PET-OMat-S (machine-learned potential) predicts that ZrIr2Pd [P4/mmm] has a lowest optical phonon at the zone centre (negative if imaginary) of 115.9 cm⁻¹.
r2SCAN+rVV10 predicts that Na2SnBr5 [Cmcm, #63] has a volume of 33.1 Å³/atom.
r²SCAN predicts that CuFe2IO6 [R3] has an energy of formation of -0.90 eV/atom.
r²SCAN gives ZnAl2Se3S [P1] (at 600 K) a lattice thermal conductivity of 4.9 W/(m K), an isotopically pure lattice thermal conductivity of 5.0 W/(m K), a lattice thermal conductivity in 100 nm grains of 2.8 W/(m K), a lattice thermal diffusivity of 2.9 mm²/s, an isochoric heat capacity of 1.72 MJ/(m³ K) and a heat capacity weighted anharmonic linewidth percent of frequency of 2.3.
r2SCAN+rVV10 predicts that La2AgBi [P4/mmm, #123] has a states at the Fermi level per eV per atom of its element (La 5d) of 0.90, a states at the Fermi level per eV per atom of its element (La 4f) of 0.097, a states at the Fermi level per eV per atom of its element (Ag 4d) of 0.039, a states at the Fermi level per eV per atom of its element (Bi 6s) of 0.010 and a states at the Fermi level per eV per atom of its element (Bi 6p) of 0.13.
r²SCAN gives Sr3Cu2Zn2As4 [P-3m1, #164] (temperature: 300 K) a lattice thermal conductivity within one 100 nm grain (a) of 3.7 W/(m K), a lattice thermal conductivity within one 100 nm grain (b) of 3.7 W/(m K) and a lattice thermal conductivity within one 100 nm grain (c) of 1.3 W/(m K).
rSCAN gives a (010)-oriented surface of Mg2Cd2HgS5 [Cm, #8] (4.1 Å thick layer) a surface electron affinity of 3.69 eV.
OFR2 predicts that CoPd7 [Fm-3m, #225] has a density of states within about 0.4 eV of the Fermi level of 1.460 states/eV per atom, a spin polarisation near the Fermi level of -45.33 % and a largest spin moment on one atom of 2.222 μB.